Simulation summary

[rVV10] PdTa₂ (space group P4/nmm, #129): unit cell volume (6 atoms) = 105.1 Å³
[HSE06] RbCa₂Mo₂O₈(OH)·H₂O (space group Cm, #8): cell volume V (36 atoms) = 533.9 Å³
[r²SCAN] antiferrodistortive strontium titanium trioxide: volume of the conventional unit cell (20 atoms) = 239.6 Å³
[r2SCAN+rVV10] ReOF5 (space group P-1): conventional cell volume (Z = 2) = 185.6 Å³, volume per atom = 13.26 Å³
[PBEsol] HfTaC2 (space group Pmmn): volume of the conventional unit cell (8 atoms) = 92.17 Å³, volume per atom = 11.52 Å³
[HSE06] BaHK₂Sb (space group P4/mmm, #123): cell volume = 157.6 Å³, number of formula units Z = 1
[HSE06] AlCuRh₂ (space group P4/mmm, #123): cell volume (4 atoms) = 51.61 Å³
[r²SCAN] GaSnSr₂ (space group Amm2, #38): unit-cell volume (Z = 2) = 264.3 Å³
[r²SCAN] Al₃Bi₄Ir₃La₂O₁₈ (space group P-3, #147): cell volume V (30 atoms) = 350.4 Å³
[r2SCAN+D3(BJ)-ATM] Ag₄BrCl₃ (space group Pm-3m, #221): cell volume (8 atoms) = 173.7 Å³, volume per atom = 21.72 Å³
[rev-vdW-DF2] ReS₂Te₂Ti (space group P3m1, #156): volume of the conventional unit cell = 132.2 Å³, number of atoms in the cell = 6, volume per atom = 22.03 Å³
[GFN1-xTB (tight binding)] O₈Ti₃Zr (space group Pmmm, #47): cell volume (12 atoms) = 118.7 Å³, volume per atom = 9.895 Å³
[ωB97X] PbSSe (space group Ima2, #46): volume of the conventional unit cell = 320.0 Å³, number of formula units Z = 4
[r²SCAN] GaAl2Sb3 (space group C2221): cell volume V = 702.4 Å³, number of formula units Z = 4
[r²SCAN] Cs2SnSe3 (space group C2/m): unit cell volume = 990.2 Å³, number of atoms in the cell = 24
[r²SCAN] Sc4Co7Si6 (space group Im-3m): unit-cell volume = 448.1 Å³, number of formula units Z = 2